DFT results

CdSSe<sub>4</sub>Zn<sub>4</sub> in Imm2 by DFT-r2SCAN => magnetic moment per formula unit 0.00 μB
Mn<sub>3</sub>P in I-4 by BEEF-vdW (remark: doubtful; other calculations of this phase find no net moment) => magnetic moment per formula unit 0.90 μB
AsNbNi in Pnma by DFT-PBE => magnetic moment per formula unit 0.00 μB
CMgMn<sub>2</sub>Sb in P4/mmm by DFT-r2SCAN => magnetic moment per formula unit 0.00 μB
LaInNi2O6 in R3 by DFT-PBEsol (remark: another spin order may be lower) => magnetic moment per formula unit 0.71 μB
Si<sub>3</sub>Sr<sub>3</sub>Y<sub>2</sub> in Pnma by DFT-r2SCAN => magnetic moment per formula unit 0.00 μB
B<sub>2</sub>Co<sub>2</sub>Th in I4/mmm by DFT-r2SCAN => magnetic moment per formula unit 0.00 μB
BiIrZr in F-43m by r²SCAN+rVV10 => magnetic moment per formula unit 0.00 μB
PPu<sub>2</sub>Sb in P4/mmm by DFT-PBEsol (remark: another spin order may be lower) => magnetic moment per formula unit 9.97 μB
Cd2Al6Te11 in C2 by r²SCAN+rVV10 => magnetic moment per formula unit 0.00 μB
gamma′-tetracobalt nitride by DFT (LDA) => magnetic moment per formula unit 6.04 μB
Ba<sub>4</sub>Si<sub>3</sub>Zn in Amm2 by DFT-r2SCAN => magnetic moment per formula unit 0.00 μB
double perovskite strontium copper tellurate by DFT-r2SCAN (remark: other calculations of this phase find no net moment) => magnetic moment per formula unit 1.0 μB
Al3Sn2F17 in C2 by DFT-r2SCAN => magnetic moment per formula unit 0.00 μB
FeLa<sub>2</sub>O<sub>6</sub>Ti in Fm-3m by DFT-PBEsol (remark: another spin order may be lower) => magnetic moment per formula unit 4.0 μB
Mg2ScMoO6 in C2/m by DFT (LDA) (remark: doubtful; another spin order may be lower) => magnetic moment per formula unit 0.84 μB
N<sub>3</sub>Ta<sub>2</sub>V in P-62m by DFT-r2SCAN => magnetic moment per formula unit 0.00 μB
V<sub>2</sub>H (divanadium hydride) in P4<sub>2</sub>/mnm by r²SCANh => magnetic moment per formula unit 0.29 μB
Ag<sub>3</sub>Cl<sub>8</sub>Np in R-3m by r²SCAN+rVV10 => magnetic moment per formula unit 0.00 μB
Pt<sub>14</sub>TiV in Imm2 by DFT-PBEsol => magnetic moment per formula unit 0.24 μB
Co<sub>2</sub>Cu in C2/m by DFT (LDA) (remark: another spin order may be lower) => magnetic moment per formula unit 2.86 μB
NdCuSi in P4/nmm by BEEF-vdW (remark: doubtful: the cell isn't fully relaxed; another spin order may be lower) => magnetic moment per formula unit 3.59 μB
F<sub>30</sub>MgSr<sub>6</sub>Th<sub>6</sub> in R-3 by r²SCAN+rVV10 => magnetic moment per formula unit 0.00 μB
Cu<sub>2</sub>MoO<sub>4</sub> in I4<sub>1</sub>/amd by r²SCANh => magnetic moment per formula unit 0.00 μB